Simulation summary

Gd2Ni2O5 [Ima2, #46] was studied in r2SCAN+U, where its magnetic moment per formula unit equals 0.00 μB.

Within PBE, Ru4GeSi [P-6m2, #187] (remark: another spin order may be lower) is found to have a magnetic moment per formula unit of 1.66 μB.

Nd2ScSi2 [P4/mbm, #127] was studied in r²SCAN (remark: 4f moments left out), where its magnetic moment per formula unit equals 0.4 μB.

Rb2LiPO4 [F-43m, #216] was studied in r²SCAN, where its magnetic moment per formula unit equals 0.00 μB.

ThAu [Cmcm, #63] was studied in r²SCAN, where its magnetic moment per formula unit equals 0.5 μB.

Ti7MnFe16Si8 [R3m, #160] was studied in r²SCAN, where its magnetic moment per formula unit equals 3.00 μB.

Rb2NaSmCl6 [Fm-3m, #225] was studied in PBEsol (remark: another spin order may be lower), where its magnetic moment per formula unit equals 5.0 μB.

Within PBEsol, NdRhIn2 [Cmcm, #63] (remark: 4f moments left out) is found to have a magnetic moment per formula unit of 0.00 μB.

Within r2SCANh, PdIn7V7O28(SO4) [P1, #1] is found to have a magnetic moment per formula unit of 0.00 μB.

Within r²SCAN, NaCo2TlO4 [C2/m] (remark: another spin order may be lower) is found to have a magnetic moment per formula unit of 6.10 μB.

Within HSE06, ScV3O9 [C2/c, #15] is found to have a magnetic moment per formula unit of 0.00 μB.

Te2S3Br2 [C2, #5] was studied in r2SCAN+D4, where its magnetic moment per formula unit equals 0.00 μB.

Within rev-vdW-DF2, Hf2SeBr5 [Amm2, #38] is found to have a magnetic moment per formula unit of 0.00 μB.

Mn2Co3Ga [P63/mmc, #194] was studied in r²SCAN, where its magnetic moment per formula unit equals 12.8 μB.

VMnP [P4/nmm, #129] was studied in PBEsol (remark: other calculations of this phase find no net moment), where its magnetic moment per formula unit equals 1.02 μB.

YZr2Rh2 [I4/mmm, #139] was studied in r²SCAN, where its magnetic moment per formula unit equals 0.00 μB.

La4CoSn8 [Pmm2] was studied in r²SCAN, where its magnetic moment per formula unit equals 0.00 μB.

Ti8C3N4 [I4/mmm, #139] was studied in r²SCAN, where its magnetic moment per formula unit equals 0.00 μB.

Ir2CoZn [R3m, #160] was studied in r²SCAN, where its magnetic moment per formula unit equals 2.71 μB.

Within r²SCAN, Fe2IrSi [P-43m, #215] is found to have a magnetic moment per formula unit of 5.11 μB.

Within PBE+U, VTaO4 [Cmc21, #36] is found to have a magnetic moment per formula unit of 0.00 μB.

B1 YP was studied in r2SCAN+rVV10, where its magnetic moment per formula unit equals 0.00 μB.

Within r²SCAN, MgNb4Se8 [F-43m, #216] is found to have a magnetic moment per formula unit of 0.00 μB.

Heusler Co2MnGe was studied in r2SCAN+rVV10, where its magnetic moment per formula unit equals 5.01 μB.

Within SCAN, CrGe2Se2S [Immm] (remark: another spin order may be lower) is found to have a magnetic moment per formula unit of 4.00 μB.

Within r²SCAN, MnCoNi2 [P4/mmm, #123] is found to have a magnetic moment per formula unit of 6.9 μB.

Within HSE06, Ba3SrTa2O9 [P63/m] is found to have a magnetic moment per formula unit of 0.00 μB.

Within r²SCAN, BaLaSiO3N [P212121, #19] is found to have a magnetic moment per formula unit of 0.00 μB.

PbAl2Ge2O8 [P-3] was studied in r2SCAN+rVV10, where its magnetic moment per formula unit equals 0.00 μB.

Mn4Ir2Rh4Pt2Al3Ga [Fmm2] was studied in PBEsol (remark: another spin order may be lower), where its magnetic moment per formula unit equals 17.80 μB.

TiMoTe [P4/nmm, #129] was studied in r2SCAN+D4, where its magnetic moment per formula unit equals 0.00 μB.

Within r2SCAN+rVV10, In2S3 [Pbcn, #60] is found to have a magnetic moment per formula unit of 0.00 μB.